{"formula": "Zn2(NH2)F3", "sg": "P21/m", "xc": "a symmetry test for piezoelectricity", "largest ratio of the squared effective piezoelectric coefficient e31,f to the absolute permittivity [GPa]": 0.0, "d_h [pC/N]": 0.0, "largest shear piezoelectric strain constant [pC/N]": 0.0, "maximum thickness-shear electromechanical coupling coefficient k² [%]": 0.0}